DFT results

## Li2MgO4Zr (Imm2, no. 44)
r2SCAN results
volumetric mass density: 4.04 g/cc
atomization energy per atom: 5.69 eV/atom

## NO4PW (Pmc2_1, no. 26)
r2SCAN results
volumetric mass density: 5.28 g/cc
signed distance to the hull of all other phases (positive above): 85 meV/atom
atomization energy per atom: 5.77 eV/atom

## TaRh2B2 (P31)
r2SCAN results
volumetric mass density: 12.06 g/cc
signed distance to the hull of all other phases (positive above): -11 meV/atom
atomization energy per atom: 6.87 eV/atom
total DOS at the Fermi energy: 0.38 per eV per atom

## Au2NpPb (Fm-3m, no. 225)
r2SCAN results
volumetric mass density: 14.94 g/cc
signed distance to the hull of all other phases (positive above): 23 meV/atom
atomization energy per atom: 3.97 eV/atom
total DOS at the Fermi energy: 0.41 per eV per atom